Simulation summary

| compound | symmetry | case | method | remark | pairwise interaction energy ΔE_int (positive = repulsive) [eV] |
|---|---|---|---|---|---|
| Ta12MoW5 | P-1 | far pair | r2SCAN+SOC | doubtful: it includes the strain energy of another functional's geometry | -0.003 |